Simulation summary

| Formula | Space group | Theory | Remark | Energy of mixing from NaCl and CsCl in the Fm-3m structure [meV/atom] |
|---|---|---|---|---|
| cubic CsNa3Cl4 | Pm-3m, No. 221 | PBEsol | doubtful: the cell and its end members may not have kept one structure | 159.1 |